Simulation summary

[DFT-r2SCAN] Zr2Cr4Al3C3 [C2/c]: average volume of zirconium atoms by Bader partitioning = 13.6 Å³, average volume of chromium atoms by Bader partitioning = 11.1 Å³, average volume of aluminum atoms by Bader partitioning = 16.3 Å³, average volume of carbon atoms by Bader partitioning = 10.8 Å³
[DFT-r2SCAN] MgCrN2 [P63/mmc]: average volume of magnesium atoms by Bader partitioning = 4.3 Å³, average volume of chromium atoms by Bader partitioning = 7.4 Å³, average volume of nitrogen atoms by Bader partitioning = 11.5 Å³
[r²SCAN+rVV10] Mg3Si2O5(OH)4 [P63cm]: average volume of magnesium atoms by Bader partitioning = 4.5 Å³, average volume of hydrogen atoms by Bader partitioning = 2.7 Å³, average volume of silicon atoms by Bader partitioning = 2.8 Å³, average volume of oxygen atoms by Bader partitioning = 16.0 Å³
[DFT-r2SCAN] NaNi4P3 [P4/mmm]: average volume of sodium atoms by Bader partitioning = 7.4 Å³, average volume of nickel atoms by Bader partitioning = 11.6 Å³, average volume of phosphorus atoms by Bader partitioning = 16.2 Å³
[DFT-r2SCAN] Ag2AuF6 [C2/c]: average volume of silver atoms by Bader partitioning = 17.1 Å³, average volume of gold atoms by Bader partitioning = 21.1 Å³, average volume of fluorine atoms by Bader partitioning = 14.0 Å³
[DFT-r2SCAN] GeP4 [P21/c]: average volume of germanium atoms by Bader partitioning = 17.9 Å³, average volume of phosphorus atoms by Bader partitioning = 20.2 Å³
[DFT-r2SCAN] Nb4SiSe8 [R3m]: average volume of niobium atoms by Bader partitioning = 14.5 Å³, average volume of silicon atoms by Bader partitioning = 11.1 Å³, average volume of selenium atoms by Bader partitioning = 27.2 Å³
[DFT-r2SCAN] Sc4Mg3Ru [P4/mmm]: average volume of scandium atoms by Bader partitioning = 16.2 Å³, average volume of magnesium atoms by Bader partitioning = 25.6 Å³, average volume of ruthenium atoms by Bader partitioning = 32.7 Å³
[DFT-r2SCAN] Ba2LaHfO6 [C2/m]: average volume of barium atoms by Bader partitioning = 24.1 Å³, average volume of lanthanum atoms by Bader partitioning = 17.7 Å³, average volume of hafnium atoms by Bader partitioning = 9.9 Å³, average volume of oxygen atoms by Bader partitioning = 15.2 Å³
[DFT-r2SCAN] AuCu3-type PuPd3 [Pm-3m]: average volume of plutonium atoms by Bader partitioning = 17.9 Å³, average volume of palladium atoms by Bader partitioning = 17.6 Å³
[DFT-r2SCAN] MgRh2P2 [I4/mmm]: average volume of magnesium atoms by Bader partitioning = 6.1 Å³, average volume of rhodium atoms by Bader partitioning = 17.7 Å³, average volume of phosphorus atoms by Bader partitioning = 16.2 Å³
[DFT-r2SCAN] BaSr2CaCu [P4/mmm]: average volume of barium atoms by Bader partitioning = 40.8 Å³, average volume of strontium atoms by Bader partitioning = 32.6 Å³, average volume of calcium atoms by Bader partitioning = 81.1 Å³, average volume of copper atoms by Bader partitioning = 48.7 Å³
[DFT-r2SCAN] V6MoAl [Amm2]: average volume of vanadium atoms by Bader partitioning = 12.7 Å³, average volume of molybdenum atoms by Bader partitioning = 19.4 Å³, average volume of aluminum atoms by Bader partitioning = 14.1 Å³
[DFT-r2SCAN] SrRh6SbAs3 [P-6m2]: average volume of strontium atoms by Bader partitioning = 16.2 Å³, average volume of rhodium atoms by Bader partitioning = 16.8 Å³, average volume of antimony atoms by Bader partitioning = 15.3 Å³, average volume of arsenic atoms by Bader partitioning = 16.6 Å³
[DFT-r2SCAN] V2NiRh5 [I4/mmm]: average volume of vanadium atoms by Bader partitioning = 9.2 Å³, average volume of nickel atoms by Bader partitioning = 11.4 Å³, average volume of rhodium atoms by Bader partitioning = 15.0 Å³
[r²SCAN+rVV10] AgAuC4S4O12F12 [C2/c]: average volume of silver atoms by Bader partitioning = 19.2 Å³, average volume of gold atoms by Bader partitioning = 17.8 Å³, average volume of carbon atoms by Bader partitioning = 3.2 Å³, average volume of sulfur atoms by Bader partitioning = 5.0 Å³, average volume of oxygen atoms by Bader partitioning = 15.2 Å³, average volume of fluorine atoms by Bader partitioning = 15.0 Å³